{"formula": "HfZr3Ga4", "sg": "Cm", "xc": "r2SCAN+SOC", "conventional cell volume [Å³]": 304.4, "number of formula units Z": 2, "volume per atom [Å³]": 19.03}
{"formula": "CaBa3S4", "sg": "Cmmm, #65", "xc": "PBEsol", "conventional cell volume [Å³]": 472.8, "number of atoms in the cell": 16}
{"formula": "fcc Cs", "xc": "optB86b-vdW", "conventional cell volume (4 atoms) [Å³]": 423.0}
{"formula": "VTa3Ti4N4", "sg": "I4mm, #107", "xc": "r2SCAN", "conventional cell volume (24 atoms) [Å³]": 297.6}
{"formula": "C7H9NO2S", "sg": "P1, #1", "xc": "HSE06+D3", "conventional cell volume (Z = 2) [Å³]": 386.0}
{"formula": "CdInAsS", "sg": "R3m", "xc": "HSE06", "conventional cell volume (hexagonal axes, 12 atoms) [Å³]": 325.1}
{"formula": "SnGeSb2Te5", "sg": "R3m", "xc": "rev-vdW-DF2", "conventional cell volume (hexagonal axes) [Å³]": 863.8, "number of atoms in the cell": 27}
{"formula": "RuTaNbC", "sg": "P-6m2, #187", "xc": "HSEsol", "conventional cell volume [Å³]": 106.9, "number of atoms in the cell": 8}